First-principles data

PET-OMAD-S (machine-learned potential) predicts that the rubidium tin zinc telluride Rb₂SnZn₂Te₄ (space group #12) has a volume of the unit cell (Z = 2) of 595.6 Å³.

r2SCAN+rVV10 gives LaGaBi₂ intermetallic (space group #191) a volume of the unit cell of 701.3 Å³ and a number of formula units Z of 6.

r2SCAN predicts that Ti₆Ta₃C₆Sb₂Cl₄ (space group #12) has a volume of the unit cell of 622.0 Å³ and a number of atoms in the cell of 42.

PBEsol predicts that BaPtZn₂Ga intermetallic (space group #107) has a volume of the unit cell (10 atoms) of 207.6 Å³ and a volume per atom of 20.76 Å³.